DFT results

Task: estimate the DFT (r2SCAN) result for orthorhombic TiFeGe (Pnma, #62).
Answer: average spin moment ms per Fe site including the moments it induces 2.03 Bohr magnetons